DFT results

With PET-OMat-S (machine-learned potential), we obtain for In4AlPSb4 (R3m) a GH of 20.60 GPa, a VRH-averaged elastic modulus E of 53.07 GPa, a second-order elastic constant C11 of 73.38 GPa, a second-order elastic constant C12 of 28.50 GPa, a second-order elastic constant C13 of 22.70 GPa and a second-order elastic constant C33 of 81.49 GPa.

With r2SCAN, we obtain for Ca3 Co1 N3 (Cmcm) a Co 3d electron count per atom (filled states) of 7.3, a DOS-weighted average of E − E_VBM over occupied Co 3d states of -3.06 eV, a N 2p electron count per atom (filled states) of 4.6 and a DOS-weighted average of E − E_VBM over occupied N 2p states of -2.89 eV.

With r2SCAN, we obtain for MnAl (manganese aluminum) (C2/m) (elements: metals) a lowest antisite pair formation energy of 0.42 eV.

With r²SCAN+rVV10 with HSE06 band edges, we obtain for a Vac_Te center in Cd1 Mg2 Te3 (Cc) (Wyckoff position 4a at (0.37, 0.09, 0.12), chemical potentials most favourable to the defect) (remark: further charges may be stable) a midgap formation energy of 2.19 eV.

Calculations on an ultrathin sheet of S2 Se2 Ta1 W1 (Cm) (number of layers: 2) with HSE06+D3(BJ) yield a computed Eg of 0.0 eV.

Calculations on Ir1 Li2 O6 Tl2 (C2/m) with HSE06 yield a computed energy gap for one spin direction of 1.61 eV.

Calculations on La1 S3 Sc2 (P-3m1) with r2SCAN yield a mean La Bader volume of 22.6 Å^3, a mean Sc Bader volume of 10.9 Å^3 and a mean S Bader volume of 25.4 Å^3.

With r²SCAN + spin-orbit coupling, we obtain for positive charge carriers (holes) in Bi1 Ga1 O3 (R3c) a thermopower S with 1e+18 carriers/cm³ at 300 K of 752 μV K⁻¹, a thermopower S with 1e+19 carriers/cm³ at 300 K of 554 μV K⁻¹, a thermopower S with 1e+20 carriers/cm³ at 300 K of 358 μV K⁻¹ and a thermopower S with 1e+21 carriers/cm³ at 300 K of 174 μV K⁻¹.

Calculations on the (010) surface of Ni1 Sn2 (Pnma) (8.0 Å thick film) with r2SCAN yield a computed Eg of 0.0 eV.

With HSE06+D3, we obtain for Tl2BaTe2 (R-3m) (temperature: 300) a component of the lattice thermal conductivity tensor along c at 300 K (DFT-HSE06, BTE) of 1.01 W m-1 K-1.

With HSE06, we obtain for Ga1 Nd3 O6 (Cmc21) (remark: 4f levels left out) a computed minimum vertical gap between the valence and conduction bands of 5.45 eV and a computed Eg (with SOC) of 5.26 eV.

With r²SCAN+rVV10, we obtain for anti-Ruddlesden-Popper Sr4P2O a ΔE_hull of 0.0 meV atom⁻¹, a cohesive energy of 4.34 eV per atom and a calculated density of 3.90 g/cm³.

With r²SCAN+U, we obtain for F1 Mn1 O4 S1 (P-1) a principal component of the electric field gradient at the sulfur site of -2.17 ×10²¹ V/m², an electric field gradient asymmetry η at the sulfur nucleus of 0.28, a magnitude of the S quadrupole coupling constant of 3.64 MHz, a highest pure quadrupole resonance frequency of sulfur of 1.84 MHz, a principal component of the electric field gradient at the fluorine site of 13.4 ×10²¹ V/m² and an electric field gradient asymmetry η at the fluorine nucleus of 0.19.

With r²SCAN + spin-orbit coupling, we obtain for Ag1 Cl6 Na2 Sb1 (R3) a VB spin splitting of 0.00 meV, a coefficient α of the SOC-induced valence-band spin splitting of 0.07 eV Å, a conduction band spin-splitting energy of 9 meV and a linear spin-splitting coefficient of the conduction band of 0.14 eV Å.

Calculations on Sb2O5 (antimony pentoxide) (C2/c) with diffusion Monte Carlo on cohesion (with LDA's fixed nodes) yield a DMC cohesive energy of 4.23 eV per atom. When it is measured, the cohesive energy is 4.2 eV per atom.

With r2SCAN, we obtain for AuCrSe4 (P2/m) a total magnetic moment per atom of 0.0 μ_B/atom.

With r2SCAN, we obtain for Ge3 Mn5 (P63/mcm) a calculated density of 7.31 g/cm³.

Calculations on the (001) surface of La4SnBi2 (I-42d) (ending in half a plane of La over 2 Bi) with r²SCAN+rVV10 yield a vacuum work function of 3.2 eV.

Calculations on Ba2GeO4 (Fddd) with r²SCAN+rVV10 yield a cell volume per atom of 18 Å3/atom.

Calculations on a Mg_La center in La2(SeO3)3 (lanthanum selenite) (Pnma) (in the growth limit that most favours this defect) with r²SCAN with HSE06 band edges (remark: further charges may be stable) yield a midgap formation energy of 1.01 eV.

Calculations on SnF2 (Cc) with r²SCAN+rVV10 yield a ⟨q_Bader⟩(Sn) of 1.61 e and a ⟨q_Bader⟩(F) of -0.81 e.

Calculations on positive charge carriers (holes) in Cl4 Cu1 Ga1 (P-42c) with HSE06 + spin-orbit coupling (remark: The holes are so heavy that they may hop rather than move in bands, which the calculation assumes) yield a (PF/τ)_max (300 K) of 5.3 ×10¹⁰ W/(m K² s), a (PF/τ)_max (600 K) of 6.7 ×10¹⁰ W/(m K² s) and a (PF/τ)_max (900 K) of 6.3 ×10¹⁰ W/(m K² s).

Calculations on C14 TiZn2 (P63/mmc) with r2SCAN yield an E_f of -0.3 eV per atom.

Calculations on Te4 Ti1 Zr1 (P2/m) with r²SCAN+rVV10 yield a modulus of rigidity of 20.0 GPa, a Young's modulus (Y) of 48.8 GPa, a Poisson ratio (ν) of 0.22, a calculated density of 6.18 g/cm³, a bulk modulus under hydrostatic loading of 26.6 GPa and a universal anisotropic index of 1.1.